First-principles data

ZnLa$_2$SiO$_6$ [P4/mmm] by MACE-MPA-0 (machine-learned potential) -> unit cell volume 115.3 Å³, number of atoms in the cell 10
CoNiPt2 [P4/mmm] by DFT (r2SCAN) -> unit cell volume (Z = 1) 52.88 Å³